First-principles data

TaYN3 [#55] by r2SCAN meta-GGA => unit cell volume 259.2 Å³, number of formula units Z 4
CdPb2S2Se [#156] by DFT-LDA => cell volume (6 atoms) 141.8 Å³